First-principles data

Within DFT (r2SCAN), substitutional In on the Si site at the ZrSi(001)/Si(111) interface (0.49×10¹⁴ per cm²) (remark: an idealized interface; this method failed its lab check) is found to have a shift of the electron barrier (doped less clean) of 0.09 eV.
Within DFT (r2SCAN), NaTlSO4 (P31c) is found to have a calculated least direct gap of 4.71 eV and a calculated band gap with spin-orbit coupling of 4.45 eV.
Within DFT-PBEsol, rhombohedral ordered In0.25Al0.75P0.25Sb0.75 (No. 160) is found to have an elastic constant C33 of 107.7 GPa, an elastic constant C44 of 25.56 GPa, a Poisson's ratio (Hill average) of 0.277, a Vickers hardness (empirical estimate) of 4.424 GPa, a longitudinal speed of sound in a polycrystal of 4.668 km/s and a transverse speed of sound in a polycrystal of 2.591 km/s.
Within DFT (r2SCAN), chalcopyrite MgGeAs2 is found to have a magnetic moment of 0.0 μB/atom.